Simulation summary

crystal	symmetry	theory	result
orthorhombic SnPb3SSe2Te	Pmmm	LAK	unit-cell volume 251.9 Å³; number of formula units Z 1
Zr8Ru3Zn	P4/mmm	MACE-MPA-0 (machine-learned potential)	unit-cell volume (Z = 1) 234.5 Å³
rhombohedral ScAlIn2O6	R3	PBE	unit-cell volume (hexagonal axes) 353.6 Å³; number of formula units Z 3
rhombohedral B7N6P	R3m	r2SCAN	unit-cell volume (hexagonal axes, 42 atoms) 275.5 Å³